{"compound": "tetragonal Nb2Pt", "space_group": "I4/mcm", "method": "DFT-r2SCAN", "unit cell volume (12 atoms) [Å³]": 212.6}
{"compound": "CuPS3", "space_group": "C2221", "method": "r²SCANh", "unit cell volume (Z = 4) [Å³]": 397.8, "volume per atom [Å³]": 19.89}
{"compound": "hexagonal SeZr", "space_group": "P6_3/mmc", "method": "r²SCAN+SOC", "unit cell volume [Å³]": 79.91, "number of formula units Z": 2, "volume per atom [Å³]": 19.98}
{"compound": "cubic C2N4Si", "space_group": "Pn-3m", "method": "DFT-HSE06", "unit cell volume (Z = 2) [Å³]": 292.5}
{"compound": "WMo3N4", "space_group": "P-3m1", "method": "PET-OMat-S (machine-learned potential)", "unit cell volume [Å³]": 162.4, "number of formula units Z": 2, "volume per atom [Å³]": 10.15}
{"compound": "hexagonal Ga2Hf6Ni", "space_group": "P-62m", "method": "mBEEF", "unit cell volume [Å³]": 167.2, "number of formula units Z": 1, "volume per atom [Å³]": 18.58}
{"compound": "cubic Cr4MnS8Zn", "space_group": "F-43m", "method": "DFT-r2SCAN", "unit cell volume (Z = 4) [Å³]": 1014}
{"compound": "tetragonal CdO", "space_group": "I4/m", "method": "DFT-PBEsol", "unit cell volume (Z = 8) [Å³]": 305.4}